Simulation summary

According to r2SCAN, Ti₂RuIr (#123) has an average partial charge on titanium by Bader partitioning of 1.50 e, an average partial charge on ruthenium by Bader partitioning of -1.34 e and an average partial charge on iridium by Bader partitioning of -1.66 e.